First-principles data

D022 TaNi3 by HSE → volume of the conventional unit cell 95.56 Å³, number of formula units Z 2
In4N2PAs in I-4 by r²SCAN → volume of the conventional unit cell (Z = 2) 328.9 Å³
SrMgIn2Zn2 in P-3m1 by optB88-vdW → volume of the conventional unit cell 144.0 Å³, number of atoms in the cell 6
CsTlPdSe2 in Imm2 by LDA → volume of the conventional unit cell (Z = 2) 277.1 Å³
Ge5STe4 in Cm by GGA-PBEsol → volume of the conventional unit cell 493.1 Å³, number of atoms in the cell 20, volume per atom 24.65 Å³
CaF2-type cobalt disilicide by LDA → volume of the conventional unit cell 147.7 Å³, number of atoms in the cell 12
Ga3As2Sb in P31m by r²SCAN → volume of the conventional unit cell 296.3 Å³, number of formula units Z 2, volume per atom 24.69 Å³
Ge3Si in P-4m2 by r²SCAN → volume of the conventional unit cell (4 atoms) 88.17 Å³
BST50 (BaSrTi2O6) in R3m by PBEsol+U (remark: doubtful: this method may have relaxed the cell to another structure than the given one) → volume of the conventional unit cell (hexagonal axes, 30 atoms) 371.7 Å³, volume per atom 12.39 Å³
Nb2InB2 in Cmmm by r²SCAN-L → volume of the conventional unit cell (10 atoms) 138.9 Å³, volume per atom 13.89 Å³
SrAgZn2Al in Imm2 by GGA-PBEsol → volume of the conventional unit cell 205.3 Å³, number of atoms in the cell 10
MoWO6 in P4mm by PW91 → volume of the conventional unit cell 115.3 Å³, number of atoms in the cell 8, volume per atom 14.41 Å³